DFT results

We ran DFT-r2SCAN on SnTiSr$_{2}$O$_{6}$ (P4/mmm, No. 123) and found that its volume of the conventional unit cell (10 atoms) is 126.7 Å³.
We ran r2SCAN+D3(BJ) on KHI$_{2}$ (R$\bar{3}$m, No. 166) and found that its volume of the conventional unit cell (hexagonal axes) is 527.4 Å³, its number of atoms in the cell is 12 and its volume per atom is 43.95 Å³.
We ran r2SCAN+U+rVV10 on MnFeO$_{3}$H (Pmmn, No. 59) and found that its volume of the conventional unit cell is 131.0 Å³ and its number of atoms in the cell is 12.
When BiAgO$_{2}$ (R$\bar{3}$m, No. 166) is calculated with DFT-PBEsol, the volume of the conventional unit cell (hexagonal axes, 12 atoms) is 217.7 Å³.
When SrMg2AuGa (I4mm) is calculated with SOGGA11, the volume of the conventional unit cell (10 atoms) is 255.7 Å³.
We ran r2SCAN+rVV10 on Ta$_{2}$Y$_{5}$O$_{12}$ (C2/m, No. 12) and found that its volume of the conventional unit cell (Z = 2) is 505.4 Å³.
When Ag6N2O6SeS (R3) is calculated with SevenNet-l3i5+D3(BJ) (machine-learned potential), the volume of the conventional unit cell (hexagonal axes, 48 atoms) is 695.8 Å³.
When InPd$_{2}$Au (P$\bar{3}$m1, No. 164) is calculated with AM05, the volume of the conventional unit cell is 67.07 Å³, the number of atoms in the cell is 4 and the volume per atom is 16.77 Å³.
When VTiC$_{2}$ (R$\bar{3}$m, No. 166) is calculated with DFT-PBE, the volume of the conventional unit cell (hexagonal axes, 12 atoms) is 114.4 Å³.
We ran DFT-PBE on NbMoCN (R3m, No. 160) and found that its volume of the conventional unit cell (hexagonal axes, 12 atoms) is 130.7 Å³ and its volume per atom is 10.89 Å³.
We ran r2SCAN+rVV10 on SiSeS (P2$_{1}$/c, No. 14) and found that its volume of the conventional unit cell (12 atoms) is 295.8 Å³ and its volume per atom is 24.65 Å³.
We ran r2SCAN+rVV10 on silver chromium thiophosphate (P2/c, No. 13) (remark: not the ground state) and found that its volume of the conventional unit cell (20 atoms) is 405.9 Å³ and its volume per atom is 20.30 Å³.
When KMnO4 (Pnma) is calculated with r2SCAN+rVV10, the volume of the conventional unit cell is 359.8 Å³ and the number of atoms in the cell is 24.
We ran DFT-r2SCAN on PtNiMg$_{2}$Ca$_{8}$ (Imm2, No. 44) and found that its volume of the conventional unit cell (48 atoms) is 1482 Å³ and its volume per atom is 30.87 Å³.
We ran r2SCAN+rVV10 on thorium monosulfide (Fm$\bar{3}$m, No. 225) and found that its volume of the conventional unit cell (Z = 4) is 185.7 Å³.
We ran DFT-r2SCAN on NiLiBr$_{4}$ (I$\bar{4}$, No. 82) and found that its volume of the conventional unit cell (Z = 2) is 365.0 Å³.
When ThK$_{4}$Se$_{4}$ (P$\bar{1}$, No. 2) is calculated with DFT-HSE06, the volume of the conventional unit cell is 336.8 Å³ and the number of atoms in the cell is 9.
When B1-MoN (Fm-3m) is calculated with DFT-PBE, the volume of the conventional unit cell (8 atoms) is 81.64 Å³.
We ran MACE-MPA-0 (machine-learned potential) on CdPb$_{5}$Se$_{6}$ (C2/m, No. 12) and found that its volume of the conventional unit cell (Z = 2) is 697.6 Å³.
We ran MACE-MPA-0 (machine-learned potential) on Pt$_{3}$Sc$_{2}$Ca (P4/mmm, No. 123) and found that its volume of the conventional unit cell (6 atoms) is 114.9 Å³.
We ran DFT-r2SCAN on AlGaCu$_{4}$TiSc (P4/mmm, No. 123) and found that its volume of the conventional unit cell (8 atoms) is 111.0 Å³ and its volume per atom is 13.88 Å³.
When Al$_{2}$Ga$_{2}$Zn$_{5}$ (Imma, No. 74) is calculated with DFT-r2SCAN, the volume of the conventional unit cell is 583.2 Å³ and the number of atoms in the cell is 36.
We ran MS2 on PtRh$_{2}$Ru$_{3}$ (P3m1, No. 156) and found that its volume of the conventional unit cell (Z = 1) is 82.67 Å³.
When LuAgTe$_{2}$ (R$\bar{3}$m, No. 166) is calculated with r2SCAN+rVV10, the volume of the conventional unit cell (hexagonal axes) is 334.2 Å³ and the number of atoms in the cell is 12.
When ZrIr2Zn (P4/mmm) is calculated with DFT-HSE06, the volume of the conventional unit cell (Z = 1) is 61.71 Å³.
We ran DFT-r2SCAN on TiNi2Al (Fm-3m) and found that its volume of the conventional unit cell is 199.9 Å³ and its number of formula units Z is 4.
When Ba3Ga3Si2TaO14 (P321) is calculated with DFT (LDA), the volume of the conventional unit cell is 318.5 Å³, the number of atoms in the cell is 23 and the volume per atom is 13.85 Å³.
When TaNa$_{2}$SbO$_{6}$ (P2$_{1}$/c, No. 14) is calculated with DFT-r2SCAN, the volume of the conventional unit cell (20 atoms) is 230.2 Å³.
We ran DFT-HSE06 on HgCa$_{2}$AsP (Cmc2$_{1}$, No. 36) and found that its volume of the conventional unit cell (20 atoms) is 493.4 Å³.
We ran DFT-PBEsol on Al$_{2}$PdPt (P4/mmm, No. 123) and found that its volume of the conventional unit cell is 56.82 Å³, its number of formula units Z is 1 and its volume per atom is 14.20 Å³.
We ran DFT-r2SCAN on TlMg$_{6}$AlSn$_{8}$B$_{16}$O$_{48}$ (R$\bar{3}$, No. 148) and found that its volume of the conventional unit cell (hexagonal axes, Z = 3) is 2369 Å³.
We ran r2SCAN-L on B2 PdAl (Pm-3m) and found that its volume of the conventional unit cell is 28.70 Å³ and its number of formula units Z is 1.